First-principles data

Q: What does DFT-PBE give for HfZr (P-6m2) (under 1.5 GPa pressure)?
A: The N(E) within ~0.2 eV of E_F is 0.900 states/eV per atom and the average band velocity magnitude at E_F is 3.108 10⁵ m/s.

Task: estimate the PET-MAD-S 1.6 (machine-learned potential) result for SrHfH6 (C2/m).
Answer: ΔH_f -0.34 eV/atom